Simulation summary

crystal & symmetry & method & result \\
\hline
S₂Sb₂Te & I4/mmm & PET-MAD-S 1.6 (machine-learned potential) & cell volume V 256.2 Å³; number of formula units Z 2; volume per atom 25.62 Å³ \\
As₂GaIn₅P₄ & P1 & PBEsol & cell volume V (Z = 1) 303.4 Å³ \\
O₄TiV & Cmmm & PBEsol & cell volume V (Z = 2) 120.5 Å³ \\
MoPdTiZr & F4̄3m & MS-PBEl & cell volume V 270.1 Å³; number of formula units Z 4 \\